DFT results

When CoFe3V2 (space group P63/mmc) is calculated with N12, the N(E) within ~0.4 eV of E_F is 1.485 states/eV per atom, the spin polarization ratio near the Fermi energy is 7.21 % and the maximum atom-resolved spin moment is 0.869 Bohr magnetons.
When a neutral S antisite on the Sn site (site 1 of 2) in PtSn2TiS8 (space group P2/m) (simulation box of 24 atoms) is calculated with r2SCAN+D3(BJ), the N(E) within ~0.4 eV of E_F is 0.158 states/eV per atom.
When ordered Mg0.2Cd0.6Hg0.2O (space group Cm) is calculated with r²SCAN, the N(E) within ~0.4 eV of E_F is 0.115 states/eV per atom.
We ran HSE on Zn3Mg2Ca (space group P4/mmm) and found that its N(E) within ~0.4 eV of E_F is 0.333 states/eV per atom.